We ran DFT-HSE06 on interstitial Se in Sr4SeS3 (C2/m) and found that its trap level Et − Ev (2+/+) is 0.34 eV, its trap depth Ec − Et (2+/+) is 2.93 eV, its trap level Et − Ev (+/0) is 0.36 eV and its trap depth Ec − Et (+/0) is 2.92 eV.
We ran DD-RSH-CAM on lithium replacing magnesium (Li_Mg) in Mg₂TeSe (I4̄2d) (remark: further charges may be stable) and found that its trap level Et − Ev (+/-) is 1.11 eV and its trap depth Ec − Et (+/-) is 2.91 eV.
When Sr vacancy in Sr4Nb2O9 (P63/m) (site 4f at 1/3 2/3 0.14) is calculated with DFT-HSE06, the trap level Et − Ev (0/2-) is 1.51 eV and the trap depth Ec − Et (0/2-) is 3.91 eV.
When O vacancy in KNa2P3O9 (P-1) (site 2i at 0.26 0.58 0.87) is calculated with DD-RSH-CAM (remark: further charges may be stable; From another starting structure this defect rearranged the whole cell, so a lower form exists, its energies are upper limits, and its levels may be wrong), the trap level Et − Ev (2+/0) is 4.16 eV and the trap depth Ec − Et (2+/0) is 6.20 eV.
When indium replacing tin (In_Sn) in MgSn₂O₃ (Pnma) (crystallographic site 4c, frac. coords. [0.27, 0.25, 0.5]) is calculated with DFT-HSE06 (remark: further charges may be stable), the trap level Et − Ev (0/-) is 0.37 eV and the trap depth Ec − Et (0/-) is 1.25 eV.
When a missing gold atom (v_Au) in SrAu₂SnSe₄ (I222) is calculated with DD-RSH-CAM, the trap level Et − Ev (0/-) is 0.04 eV and the trap depth Ec − Et (0/-) is 1.52 eV.
We ran r²SCAN with HSE06 band edges on antisite arsenic on the boron sublattice (As_B) in cristobalite-type BAsO₄ (remark: further charges may be stable) and found that its trap level Et − Ev (2+/+) is 2.97 eV, its trap depth Ec − Et (2+/+) is 3.89 eV, its trap level Et − Ev (+/0) is 3.06 eV and its trap depth Ec − Et (+/0) is 3.80 eV.
We ran r²SCAN with HSE06 band edges on Si on Ga's site in In3GaO6 (R-3) (site 3a at 0 0 0) and found that its trap level Et − Ev (+/0) is 2.97 eV and its trap depth Ec − Et (+/0) is 0.02 eV.
We ran DFT-HSE06 on phosphorus replacing germanium next to phosphorus replacing germanium (P_Ge–P_Ge) in zinc-blende SiGe (ordered mixed crystal) (remark: P_Ge–P_Ge can rearrange into a lower defect) and found that its trap level Et − Ev (2+/+) is 0.84 eV and its trap depth Ec − Et (2+/+) is 0.26 eV.
When silicon replacing gallium next to titanium replacing gallium (Si_Ga–Ti_Ga) in β-Ga₂O₃ (C2/m) is calculated with DFT-r2SCAN, the trap level Et − Ev (2+/+) is 2.71 eV.
When chlorine replacing oxygen (Cl_O) in inverse spinel MgGa₂O₄ (Imma) (crystallographic site 8i, (x, y, z) = (0.24, 0.25, 0.0)) is calculated with DFT-HSE06, the trap level Et − Ev (+/0) is 4.51 eV and the trap depth Ec − Et (+/0) is 0.04 eV.
We ran DFT-r2SCAN on an interstitial lithium atom (Liᵢ) in amorphous Hf₁₆.₆₇Si₁₆.₆₇O₆₆.₆₇ (site-averaged) (remark: the same calculation in HSE06 failed its lab check; a learned potential made the glass) and found that its trap level Et − Ev (+/0) is 4.19 eV.
We ran DFT-HSE06 on germanium replacing silicon next to magnesium replacing silicon (Ge_Si–Mg_Si) in beta-Si₃N₄ (remark: the host may rearrange around Ge_Si–Mg_Si(+1)) and found that its trap level Et − Ev (+/0) is 0.04 eV and its trap depth Ec − Et (+/0) is 5.74 eV.
We ran r²SCAN with HSE06 band edges on tantalum replacing gallium (Ta_Ga) in ZnInGaO₄ (R3m) (remark: further charges may be stable) and found that its trap level Et − Ev (2+/+) is 2.90 eV, its trap depth Ec − Et (2+/+) is 0.11 eV and its trap depth Ec − Et (+/0) is 0.03 eV.
When a missing magnesium atom (v_Mg) in columbite MgNb₂O₆ is calculated with DFT-HSE06 (remark: further charges may be stable), the trap level Et − Ev (3+/2+) is 0.96 eV, the trap depth Ec − Et (3+/2+) is 4.35 eV, the trap level Et − Ev (2+/+) is 1.17 eV and the trap depth Ec − Et (2+/+) is 4.13 eV.
When an aluminum self-interstitial (Alᵢ) in GaAlP₂ (R3m) is calculated with DFT-HSE06 (remark: further charges may be stable), the trap level Et − Ev (+/0) is 2.21 eV and the trap depth Ec − Et (+/0) is 0.05 eV.